{"compound": "KTlBaCl₆", "space_group": "P3̄1c", "method": "r2SCAN+rVV10", "mean Bader charge (K) [e]": 0.87, "mean Bader charge (Tl) [e]": 1.41, "mean Bader charge (Ba) [e]": 1.64, "mean Bader charge (Cl) [e]": -0.65}